r2SCAN+DMFT at 600 K with a fixed double counting, paramagnetic run on AlCo6Fe5 (Immm) finished: energy gap from paramagnetic DMFT = 0.0 eV, maximum DMFT instantaneous local moment √⟨m_z²⟩ = 2.70 Bohr magnetons, largest long-lived local moment along one axis in paramagnetic DMFT = 2.45 Bohr magnetons
PBEsol+DMFT at 600 K with a fixed double counting, paramagnetic run on Fe4Ti2O9 (Cc), double counting: fixed, bands: pbesol, kelvin: 600 finished: energy gap from paramagnetic DMFT = 0.0 eV, largest long-lived local moment along one axis in paramagnetic DMFT = 4.17 Bohr magnetons, maximum DMFT instantaneous local moment √⟨m_z²⟩ = 4.23 Bohr magnetons